{"compound": "Hf4B2GeZn", "space_group": "P-6m2", "method": "r2SCAN+SOC", "volume of the conventional unit cell [Å³]": 136.6, "number of formula units Z": 1}
{"compound": "Cu5NiPtW", "space_group": "I4mm, tetragonal", "method": "MACE-MPA-0 (machine-learned potential)", "conventional cell volume (Z = 4) [Å³]": 412.2}
{"compound": "Cu3Ti2", "space_group": "I4/mmm, tetragonal", "method": "GGA-PBEsol", "unit cell volume [Å³]": 133.7, "number of formula units Z": 2}
{"compound": "PbSb2Te4", "space_group": "R-3m, rhombohedral", "method": "vdW-DF3-opt2", "unit cell volume (hexagonal axes, 21 atoms) [Å³]": 694.3}
{"compound": "Cd2Cs2Cu2S3Se", "space_group": "Cm, monoclinic", "method": "r²SCAN", "cell volume [Å³]": 560.3, "number of formula units Z": 2}
{"compound": "CuO4Sn2Zn", "space_group": "I4mm, tetragonal", "method": "PBE+D3(BJ)", "conventional cell volume [Å³]": 258.5, "number of formula units Z": 2, "volume per atom [Å³]": 16.16}
{"compound": "Al5BaNiPd", "space_group": "Imm2, orthorhombic", "method": "PET-OMat-S (machine-learned potential)", "unit cell volume (16 atoms) [Å³]": 310.8, "volume per atom [Å³]": 19.43}
{"compound": "Cd2P3Pb2Sb", "space_group": "C2, monoclinic", "method": "r²SCAN", "unit cell volume [Å³]": 467.4, "number of formula units Z": 2, "volume per atom [Å³]": 29.21}
{"compound": "SbSeI", "space_group": "Pnma", "method": "SevenNet-0+D3(BJ) (machine-learned potential)", "unit-cell volume (12 atoms) [Å³]": 373.3, "volume per atom [Å³]": 31.11}
{"compound": "BaCaHf2O6", "space_group": "I4mm, tetragonal", "method": "r²SCAN", "conventional cell volume [Å³]": 285.2, "number of atoms in the cell": 20}
{"compound": "OScZn", "space_group": "P4/mmm, tetragonal", "method": "r²SCAN", "cell volume V (Z = 4) [Å³]": 193.4, "volume per atom [Å³]": 16.12}
{"compound": "W3Cr2Si3", "space_group": "Cmcm", "method": "GGA-PBE", "volume of the conventional unit cell [Å³]": 439.0, "number of atoms in the cell": 32}
{"compound": "Ga3InTe4", "space_group": "P3m1, trigonal", "method": "PBE+D3(BJ)", "unit cell volume (8 atoms) [Å³]": 248.2}
{"compound": "AsBaCdF", "space_group": "P4/nmm, tetragonal", "method": "GGA-PBEsol", "conventional cell volume (Z = 2) [Å³]": 180.4}
{"compound": "SeSn2Te", "space_group": "Pmc21, orthorhombic", "method": "SCAN+rVV10", "unit-cell volume [Å³]": 239.5, "number of atoms in the cell": 8}
{"compound": "BiCaPd", "space_group": "Pnma, orthorhombic", "method": "r²SCAN", "conventional cell volume [Å³]": 290.2, "number of atoms in the cell": 12}